Simulation summary

According to DFT-r2SCAN, Sc₂Zn₃Si (space group Fmmm) has a formation energy per atom of -0.51 eV per atom.
According to vdW-DF3-opt2, Nb₂B (space group R3̄m) has a formation energy per atom of -0.23 eV per atom.
According to DFT-r2SCAN, Sr6ZrO8 (space group Fm-3m) has a formation energy per atom of -3.16 eV per atom.
According to DFT-r2SCAN, MgNb₄N₄ (space group R3̄m) has a formation energy per atom of -1.16 eV per atom.